Computed values

When CaCN2 in R-3m, rhombohedral is calculated with DFT-PBEsol, the me* is 0.60 m₀.
We ran r2SCAN+rVV10 on CsAgCl2 in Amm2 and found that its density is 4.50 g/cm³ and its cohesion energy is 3.10 eV atom⁻¹.
We ran DFT-PBE on WC-type TaN and found that its density is 14.82 g/cm³, its cohesion energy is 7.84 eV atom⁻¹ and its N(EF) is 0.03 per eV per atom. Measurements on TaN (hexagonal) find a density of 13.7 g/cm³ (298 K). Measurements on TaN (hexagonal, P-62m) find a cohesive energy of 7.8 eV per atom (atomization enthalpy at 298 K, thermochemical cycle).
We ran DFT-r2SCAN on SrRu3B2 in P6/mmm and found that its largest site-resolved magnetic moment is 0.46 μ_B, its net magnetization is 0.23 T, its absolute spin polarisation at the Fermi level is 48 % and its E(lowest non-FM order) − E(FM) is 1 meV per magnetic atom.
When Zr3Si3N8 in P-6, hexagonal is calculated with MACE-MPA-0 (machine-learned potential), the Voigt–Reuss–Hill shear modulus is 13.84 GPa, the Young's modulus (Voigt–Reuss–Hill average) is 39.71 GPa, the C11 is 107.1 GPa, the C12 is 101.0 GPa, the C13 is 72.09 GPa and the C33 is 221.5 GPa.
When K3Ni2F8 in Cmmm, orthorhombic is calculated with r2SCAN+U, the density is 3.36 g/cm³ and the energy relative to competing phases is 23 meV atom⁻¹.
When half-Heusler YNiSb is calculated with r2SCAN+rVV10, the density is 7.13 g/cm³, the energy relative to competing phases is -60 meV atom⁻¹ and the cohesion energy is 5.01 eV atom⁻¹.
We ran DFT-PBEsol on InBNAs in R3m, rhombohedral and found that its B0 is 121 GPa.
When TmPS in Pnma, orthorhombic is calculated with DFT-HSE06 (remark: 4f levels left out), the calculated smallest direct band-gap energy Eg,dir is 0.55 eV.
We ran Boltzmann equation in r2SCAN on Li3LuAs2 in P-3m1, trigonal (temperature: 300) and found that its average lattice thermal conductivity at room temperature (r2SCAN) is 3.87 W/(m K).
We ran DFT-r2SCAN on Cs2SnGeBr6 in P21/m and found that its volume per atom is 40.1 Å³/atom.
When fluorite-type CoSi2 in Fm-3m (at 20 GPa) is calculated with MACE-MPA-0 (machine-learned potential) (remark: without LO-TO splitting), the highest Γ-point phonon frequency is 370 cm-1.